DFT results

Calculations on WK₃O₃F₃ [R3] with r2SCAN yield a unit cell volume (hexagonal axes, 30 atoms) of 512.7 Å³. Calculations on Ca3SiS [Imma] with PBEsol yield a unit cell volume (20 atoms) of 548.3 Å³ and a volume per atom of 27.42 Å³. Calculations on In5P3Te3 [Cm] with r2SCAN yield a unit cell volume (22 atoms) of 669.7 Å³. With PBE0, we obtain for CuCsGeF₆ [P312] a unit cell volume of 170.2 Å³ and a number of formula units Z of 1. With PBEsol, we obtain for Cd4Zn2Se3STe2 [C2] a unit cell volume of 657.1 Å³ and a number of atoms in the cell of 24. With rev-vdW-DF2, we obtain for AlCrCl₆ [R3] a unit cell volume (hexagonal axes) of 527.0 Å³, a number of formula units Z of 3 and a volume per atom of 21.96 Å³. Calculations on PtZnScMg [P4mm] with LDA yield a unit cell volume of 65.84 Å³ and a number of atoms in the cell of 4. With HISS, we obtain for PtTa₅ [C2/m] a unit cell volume (12 atoms) of 208.6 Å³ and a volume per atom of 17.39 Å³. Calculations on Ti6Fe7Al16 [Fm-3m] with r2SCAN yield a unit cell volume (116 atoms) of 1667 Å³ and a volume per atom of 14.37 Å³. With PBEsol+D3(BJ), we obtain for Be₃PbTeSSe₂ [Cm] a unit cell volume (16 atoms) of 326.4 Å³ and a volume per atom of 20.40 Å³. Calculations on PtBaSi₃ [I4mm] with PBEsol yield a unit cell volume of 191.7 Å³, a number of atoms in the cell of 10 and a volume per atom of 19.17 Å³. Calculations on HgAg₂SiTe₄ [I4̄2m] with MACE-MPA-0 (machine-learned potential) yield a unit cell volume (Z = 2) of 524.8 Å³. Calculations on B2SO6 [Fdd2] with PBE0 yield a unit cell volume of 720.0 Å³ and a number of formula units Z of 8. With r2SCAN, we obtain for Cm4TiO4Se4 [C2/m] a unit cell volume (26 atoms) of 529.9 Å³. With HSE06, we obtain for Mg2PSb3 [Cmc21] a unit cell volume of 744.0 Å³ and a number of formula units Z of 4. With PET-MAD-S 1.6+D3(BJ) (machine-learned potential), we obtain for RaSb2O6 [P-31m] a unit cell volume of 146.4 Å³ and a number of atoms in the cell of 9. Calculations on Sr₂FeNbO₆ (strontium iron niobate) [P4/mbm] with r2SCAN+U yield a unit cell volume (20 atoms) of 250.4 Å³ and a volume per atom of 12.52 Å³. Calculations on InZnZr₄ [C2/m] with MACE-MPA-0 (machine-learned potential) yield a unit cell volume of 258.4 Å³ and a number of formula units Z of 2. Calculations on wolframite-type nickel(II) tungstate with r2SCAN yield a unit cell volume of 127.2 Å³ and a number of atoms in the cell of 12. Calculations on ZrTl₂Cl₄IBr [Cm] with vdW-DF3-opt1 yield a unit cell volume of 534.9 Å³ and a number of atoms in the cell of 18. Calculations on Cu₃TaTi₃ [R3m] with SevenNet-0 (machine-learned potential) yield a unit cell volume (hexagonal axes) of 324.4 Å³, a number of formula units Z of 3 and a volume per atom of 15.45 Å³. With PBE, we obtain for AlCoY [Cmcm] a unit cell volume (Z = 8) of 417.8 Å³. Calculations on Pd₇YGe₂ [I4/mmm] with r2SCAN yield a unit cell volume (20 atoms) of 334.4 Å³. With PBEsol, we obtain for CoFeB₂ [Pmn2₁] a unit cell volume (8 atoms) of 61.09 Å³. Calculations on Sr2PbMnO6 [P21/c] with r2SCAN+U yield a unit cell volume of 256.8 Å³, a number of formula units Z of 2 and a volume per atom of 12.84 Å³. Calculations on CdCu₂SiS₄ [I4̄2m] with r2SCAN yield a unit cell volume of 305.3 Å³ and a number of formula units Z of 2. With CHGNet 0.3.0 (machine-learned potential), we obtain for Cd₂AsCl [P3m1] a unit cell volume (Z = 1) of 125.1 Å³. Calculations on AgCrTi [P4/nmm] with r2SCAN yield a unit cell volume of 94.32 Å³, a number of formula units Z of 2 and a volume per atom of 15.72 Å³. With r2SCAN, we obtain for SnRh₂ [Pnma] a unit cell volume of 188.8 Å³ and a number of formula units Z of 4. With LDA, we obtain for Hg₄SSe₂Te [Cm] a unit cell volume (16 atoms) of 458.1 Å³. Calculations on K4ZnSe3 [P21/m] with r2SCAN+rVV10 yield a unit cell volume (Z = 2) of 525.8 Å³. With CHGNet 0.3.0+D3(BJ) (machine-learned potential), we obtain for ScCa₂SbO₆ [I4/m] a unit cell volume of 248.2 Å³ and a number of atoms in the cell of 20.